## CdS (wurtzite, P63mc, 4 atoms per cell)
Experimental results
unit-cell volume: 99.54 Å³, or 24.89 Å³ per atom

## ZnGeP2 (chalcopyrite, I-42d, Z = 4, 298 K)
Experimental results
unit-cell volume: 319.3 Å³, or 19.96 Å³ per atom